Simulation summary

We ran HSE06 on AgCu2PdCl8 in P2/m and found that its max. abs. magnetic moment per Cu atom (within atomic spheres) is 0.64 μ_B, its max. abs. magnetic moment per Ag atom (within atomic spheres) is 0.41 μ_B and its max. abs. magnetic moment per Cl atom (within atomic spheres) is 0.15 μ_B.
When K2Cr(CO3)(PO4) in P21/m is calculated with HSE06, the max. abs. magnetic moment per Cr atom (within atomic spheres) is 2.49 μ_B.
When CaIrO3-type sodium nickel fluoride is calculated with HSE06, the max. abs. magnetic moment per Ni atom (within atomic spheres) is 1.75 μ_B. Experimentally, NaNiF3 (orthorhombic, Pnma) has an ordered moment of 2 μB (for Ni, 4.2 K).
When CsCuAlF6 in Pnma is calculated with HSE06, the max. abs. magnetic moment per Cu atom (within atomic spheres) is 0.84 μ_B.
We ran HSE06 on CaCuV₂O₇ in P2/c, No. 13 and found that its max. abs. magnetic moment per Cu atom (within atomic spheres) is 0.75 μ_B.
When AgPdF4 in C2/m is calculated with HSE06, the max. abs. magnetic moment per Pd atom (within atomic spheres) is 0.65 μ_B.
We ran HSE06 on KV₆O₁₁ in P2₁, No. 4 and found that its max. abs. magnetic moment per V atom (within atomic spheres) is 1.49 μ_B.
We ran HSE06 on Na2LiSnBr6 in R3 and found that its max. abs. magnetic moment per Sn atom (within atomic spheres) is 0.25 μ_B.